DFT results

We ran r²SCAN+rVV10 on Tl2TcCl6 (P-3m1) and found that its hull distance is 23 meV per atom, its E_coh is 3.35 eV atom⁻¹, its density is 5.20 g/cm³ and its E_form (SOC) is -1.170 eV atom⁻¹.